DFT results

formula, theory, "softest optical mode frequency at the Γ point (r2SCAN, negative for an unstable mode) [1/cm]", "max. phonon frequency at q = 0 (r2SCAN, without NAC) [1/cm]", "min. cell-doubling phonon freq. (r2SCAN, imaginary as negative) [1/cm]", "largest-magnitude imaginary frequency in the r2SCAN phonon spectrum (shown as negative, 0 if none) [1/cm]", highest lattice vibrational frequency from the r2SCAN meta-GGA [1/cm], r²SCAN mean phonon frequency [1/cm]
keutschite (Cu₂AgAsS₄), "r2SCAN, harmonic", 37, 345, 42, 0, 365, 186